First-principles data

At the r²SCAN+U+rVV10 level, VO(SO4)·5H2O in Pmn21 shows an electron occupation of the 3d subshell per vanadium atom of 3.0, a VBM-referenced center of mass of the occupied V 3d partial DOS of -2.64 eV, an electron occupation of the 1s subshell per hydrogen atom of 0.4, a VBM-referenced center of mass of the occupied H 1s partial DOS of -8.01 eV, an electron occupation of the 3p subshell per sulfur atom of 1.2 and a VBM-referenced center of mass of the occupied S 3p partial DOS of -6.80 eV.

According to DFT (r2SCAN), RbMn(CN)3 in P21/c has an electron occupation of the 2p subshell per nitrogen atom of 3.8 and a VBM-referenced center of mass of the occupied N 2p partial DOS of -4.75 eV.

At the DFT (r2SCAN) level, GaInZnSc in Pmmm shows an electron occupation of the 5p subshell per indium atom of 2.4, an occupied In 5p band centre relative to EF of -3.50 eV, an electron occupation of the 4s subshell per gallium atom of 1.2, an occupied Ga 4s band centre relative to EF of -6.32 eV, an electron occupation of the 4p subshell per gallium atom of 2.5 and an occupied Ga 4p band centre relative to EF of -3.09 eV.

At the r²SCAN+rVV10 level, PtIr3La8Te4 in R-3m shows an electron occupation of the 5d subshell per platinum atom of 9.0, an occupied Pt 5d band centre relative to EF of -3.63 eV, an electron occupation of the 5s subshell per tellurium atom of 1.6, an occupied Te 5s band centre relative to EF of -11.35 eV, an electron occupation of the 5p subshell per tellurium atom of 4.4 and an occupied Te 5p band centre relative to EF of -3.00 eV.

At the DFT (r2SCAN) level, Pd3NiTiZr2As4 in Pm shows an electron occupation of the 4d subshell per palladium atom of 9.2, an occupied Pd 4d band centre relative to EF of -3.76 eV, an electron occupation of the 4s subshell per arsenic atom of 1.6, an occupied As 4s band centre relative to EF of -12.12 eV, an electron occupation of the 4p subshell per arsenic atom of 3.8 and an occupied As 4p band centre relative to EF of -4.19 eV.

At the DFT (r2SCAN) level, ordered Hf0.5Zr0.5Ni2Ga in P-6m2 shows an electron occupation of the 4s subshell per gallium atom of 1.2, an occupied Ga 4s band centre relative to EF of -7.26 eV, an electron occupation of the 4p subshell per gallium atom of 2.6 and an occupied Ga 4p band centre relative to EF of -3.16 eV.

At the r²SCAN+rVV10 level, TlKCs2Sb2 in Ibam shows an electron occupation of the 6p subshell per thallium atom of 1.9, an electron occupation of the 5s subshell per antimony atom of 1.7, a VBM-referenced center of mass of the occupied Sb 5s partial DOS of -8.01 eV, an electron occupation of the 5p subshell per antimony atom of 4.1 and a VBM-referenced center of mass of the occupied Sb 5p partial DOS of -0.98 eV.

According to r²SCAN+rVV10, C12H14N2NiO8 in P-1 has an electron occupation of the 2p subshell per nitrogen atom of 3.5, a VBM-referenced center of mass of the occupied N 2p partial DOS of -4.99 eV, an electron occupation of the 1s subshell per hydrogen atom of 0.5, a VBM-referenced center of mass of the occupied H 1s partial DOS of -7.05 eV, an electron occupation of the 3d subshell per nickel atom of 8.2 and a VBM-referenced center of mass of the occupied Ni 3d partial DOS of -1.30 eV.